trigonal SnMn2F6 (P-31m) by HSE -> volume of the conventional unit cell (Z = 1) 137.8 Å³
trigonal As2Se3 (P-31c) by r2SCAN+rVV10 -> volume of the conventional unit cell 485.2 Å³, number of atoms in the cell 20
tetragonal YPd4CuGa2 (P4/mmm) by r2SCAN+SOC -> volume of the conventional unit cell 125.8 Å³, number of atoms in the cell 8
chalcopyrite AgGaSe2 by MACE-MPA-0 (machine-learned potential) -> volume of the conventional unit cell 413.6 Å³, number of formula units Z 4
trigonal In3Ag2Co2Sb3 (P3m1) by OFR2 -> volume of the conventional unit cell 207.7 Å³, number of formula units Z 1
tetragonal ZrRuPtSi2 (I-4m2) by GGA-PBEsol -> volume of the conventional unit cell (Z = 2) 153.7 Å³
tetragonal Rb7Al6Si6 (I4/mmm) by r2SCAN+rVV10 -> volume of the conventional unit cell 1163 Å³, number of atoms in the cell 38, volume per atom 30.61 Å³
tetragonal ScTiAg8 (P4/m) by r2SCAN+SOC -> volume of the conventional unit cell 172.4 Å³, number of atoms in the cell 10
rock-salt InN (Fm-3m) by PET-OMat-S (machine-learned potential) -> volume of the conventional unit cell 104.8 Å³, number of atoms in the cell 8
triclinic C14H17BF2N4 (P-1) by r2SCAN+rVV10 -> volume of the conventional unit cell (Z = 2) 673.4 Å³, volume per atom 8.860 Å³
triclinic BeGeW2Te6 (P-1) by r2SCAN+rVV10 -> volume of the conventional unit cell (60 atoms) 1625 Å³
cubic PdTl6Te2 (Fm-3m) by r2SCAN+rVV10 -> volume of the conventional unit cell (Z = 4) 1073 Å³
orthorhombic MnSi2 (Fddd) by r²SCAN -> volume of the conventional unit cell 279.1 Å³, number of atoms in the cell 24
Mg6GaPb2 (P-62m) by r²SCAN -> volume of the conventional unit cell 207.3 Å³, number of atoms in the cell 9, volume per atom 23.03 Å³
hexagonal MgSnSeTe (P-6m2) by r2SCAN+rVV10 -> volume of the conventional unit cell 283.4 Å³, number of atoms in the cell 8
orthorhombic Pb2SnSe2Te (Immm) by HSE -> volume of the conventional unit cell (12 atoms) 363.5 Å³